Computed values

| crystal | symmetry | functional | result |
|---|---|---|---|
| CsNa3TiO4 (cesium sodium titanium oxide) | #2 | r²SCAN | elastic constant (C44) 21.4 GPa; elastic constant (C55) 21.8 GPa; elastic constant (C66) 26.1 GPa; elastic constant (C14) 3.8 GPa; elastic constant (C15) 7.5 GPa; elastic constant (C16) 4.0 GPa |
| LaPt2ZnGa | I-4m2 | r²SCAN | elastic constant (C11) 143 GPa; elastic constant (C12) 97.2 GPa; elastic constant (C13) 115 GPa; elastic constant (C33) 155 GPa; elastic constant (C44) 28.1 GPa; elastic constant (C66) 3.8 GPa |